DFT results

[r2SCAN with HSE06 band edges] Lu2ZrO5 in Cmcm, Zr interstitial, in the growth that favours it most (remark: further charges may be stable): defect formation energy at the valence band maximum (q = +3) = -9.71 eV, defect formation energy at the valence band maximum (q = +2) = -5.69 eV, defect formation energy at the valence band maximum (q = +1) = -1.73 eV, defect formation energy at the valence band maximum (q = 0) = 3.02 eV, defect formation energy at the valence band maximum (q = -1) = 8.31 eV
[r2SCAN+rVV10 with HSE06 band edges] titanium trisulphide in P21/m, vacant S site, site 2e at 0.62 0.25 0.83, in the growth that favours it most: defect formation energy at the valence band maximum (q = 0) = 0.23 eV
[r2SCAN with HSE06 band edges] CaCuAs in P63/mmc, Ca antisite on the Cu site, in the growth that favours it most: defect formation energy at the valence band maximum (q = +1) = 2.39 eV, defect formation energy at the valence band maximum (q = 0) = 2.88 eV
[r2SCAN+rVV10 with HSE06 band edges] CuGa2AsTe2 in I-4m2, Te-site N, in the growth that favours it most: defect formation energy at the valence band maximum (q = 0) = 2.67 eV, defect formation energy at the valence band maximum (q = -1) = 2.71 eV
[r2SCAN+rVV10 with HSE06 band edges] Hg2PBrCl in C2/m, vacant Cl site, in equilibrium with the phases into which the crystal would decompose: defect formation energy at the valence band maximum (q = +1) = -1.07 eV, defect formation energy at the valence band maximum (q = -1) = 2.18 eV
[r2SCAN with HSE06 band edges] Sr2O(CN2) in R-3m, Sr-site Li, in the growth that favours it most (remark: further charges may be stable): defect formation energy at the valence band maximum (q = +1) = 3.42 eV, defect formation energy at the valence band maximum (q = 0) = 2.59 eV, defect formation energy at the valence band maximum (q = -1) = 3.52 eV
[r2SCAN with HSE06 band edges] MgZn3Se4 in P-43m, vacant Zn site, in the growth that favours it most: defect formation energy at the valence band maximum (q = +2) = 1.49 eV, defect formation energy at the valence band maximum (q = -1) = 2.75 eV, defect formation energy at the valence band maximum (q = -2) = 4.01 eV
[r2SCAN+rVV10 with HSE06 band edges] Cu2ZrTe3 in C2/m, Te-site F, site 4i at 0.42 0 0.64, in the growth that favours it most: defect formation energy at the valence band maximum (q = +1) = 1.80 eV, defect formation energy at the valence band maximum (q = 0) = 2.04 eV
[r2SCAN+rVV10 with HSE06 band edges] cristobalite-like GeSe2 in I-42d, Ga on Ge's site, in the growth that favours it most: defect formation energy at the valence band maximum (q = +1) = 0.84 eV, defect formation energy at the valence band maximum (q = 0) = 0.85 eV, defect formation energy at the valence band maximum (q = -1) = 1.26 eV
[r2SCAN+rVV10 with HSE06 band edges] α-dilanthanum trisulfide, interstitial Li atom, in the growth that favours it most (remark: Its formation energy is below zero at every Fermi level, so either the crystal takes up this defect in bulk, or a competing phase that would limit it isn't listed): defect formation energy at the valence band maximum (q = +1) = -2.10 eV, defect formation energy at the valence band maximum (q = 0) = -0.39 eV
[r2SCAN+rVV10 with HSE06 band edges] rock-salt LaP in Fm-3m, Ca on La's site, in the growth that favours it most: defect formation energy at the valence band maximum (q = 0) = 0.77 eV, defect formation energy at the valence band maximum (q = -1) = 0.77 eV
[r2SCAN with HSE06 band edges] Suzuki-type Na6CdCl8, Cd-site Ag, in the growth that favours it most (remark: further charges may be stable): defect formation energy at the valence band maximum (q = +2) = 0.71 eV, defect formation energy at the valence band maximum (q = +1) = 0.05 eV, defect formation energy at the valence band maximum (q = 0) = 1.03 eV, defect formation energy at the valence band maximum (q = -1) = 3.30 eV, defect formation energy at the valence band maximum (q = -2) = 9.18 eV
[r2SCAN with HSE06 band edges] monoclinic disilver carbonate, vacant Ag site, in equilibrium with the phases into which the crystal would decompose: defect formation energy at the valence band maximum (q = 0) = 1.22 eV, defect formation energy at the valence band maximum (q = -1) = 1.33 eV
[r2SCAN with HSE06 band edges] cadmium oxyorthosilicate in P4/nmm, Si-site As, in the growth that favours it most: defect formation energy at the valence band maximum (q = +1) = -2.02 eV
[r2SCAN with HSE06 band edges] Sr2ZnPdO5 in Cmc21, interstitial H atom, in equilibrium with the phases into which the crystal would decompose: defect formation energy at the valence band maximum (q = +1) = -0.56 eV, defect formation energy at the valence band maximum (q = -1) = 2.48 eV
[r2SCAN with HSE06 band edges] CdBe2Se3 in Fdd2, interstitial Be, in the growth that favours it most: defect formation energy at the valence band maximum (q = -4) = 17.11 eV
[r2SCAN with HSE06 band edges] Zn3(AsO4)2 in P21/c, interstitial As, in the growth that favours it most: defect formation energy at the valence band maximum (q = +3) = -4.90 eV, defect formation energy at the valence band maximum (q = +1) = 1.22 eV, defect formation energy at the valence band maximum (q = 0) = 5.55 eV
[r2SCAN with HSE06 band edges] Cu10Te4S13 in Cm, Cu-site Mg, site 4b at 0.21 0.25 0.5, in the growth that favours it most (remark: further charges may be stable): defect formation energy at the valence band maximum (q = +1) = 0.07 eV, defect formation energy at the valence band maximum (q = 0) = 1.25 eV, defect formation energy at the valence band maximum (q = -1) = 2.60 eV
[r2SCAN with HSE06 band edges] BaLa2ZnO5 in I4/mcm, O-site N, site 16l at 0.15 0.65 0.37, in the growth that favours it most (remark: further charges may be stable): defect formation energy at the valence band maximum (q = +2) = 0.57 eV, defect formation energy at the valence band maximum (q = +1) = 1.54 eV, defect formation energy at the valence band maximum (q = 0) = 2.55 eV, defect formation energy at the valence band maximum (q = -1) = 4.30 eV
[r2SCAN+rVV10 with HSE06 band edges] Ge3SeS2 in P21/m, S antisite on the Ge site, site 2e at 0.34 0.25 0.83, in the growth that favours it most (remark: further charges may be stable): defect formation energy at the valence band maximum (q = 0) = 1.84 eV, defect formation energy at the valence band maximum (q = -2) = 2.13 eV
[r2SCAN with HSE06 band edges] SrCa5S6 in C2/m, Li on Sr's site, in the growth that favours it most: defect formation energy at the valence band maximum (q = +1) = 1.37 eV, defect formation energy at the valence band maximum (q = 0) = 1.39 eV, defect formation energy at the valence band maximum (q = -1) = 1.85 eV
[r2SCAN+rVV10 with HSE06 band edges] Cs5Nb2S4Cl9 in Immm, Cs vacancy, site 2a at 0 0 0, in the growth that favours it most (remark: further charges may be stable): defect formation energy at the valence band maximum (q = 0) = 0.35 eV, defect formation energy at the valence band maximum (q = -1) = 1.31 eV
[r2SCAN with HSE06 band edges] AgBi3O2(PO4)2 in P1, Bi antisite on the Ag site, in equilibrium with the phases into which the crystal would decompose (remark: further charges may be stable): defect formation energy at the valence band maximum (q = +2) = -2.57 eV, defect formation energy at the valence band maximum (q = +1) = 0.04 eV
[r2SCAN+rVV10 with HSE06 band edges] Zn5Te4S in Imm2, Te on Zn's site, site 2a at 0 0 0, in the growth that favours it most: defect formation energy at the valence band maximum (q = +2) = 1.41 eV, defect formation energy at the valence band maximum (q = +1) = 1.23 eV, defect formation energy at the valence band maximum (q = 0) = 1.40 eV, defect formation energy at the valence band maximum (q = -1) = 2.68 eV, defect formation energy at the valence band maximum (q = -2) = 4.06 eV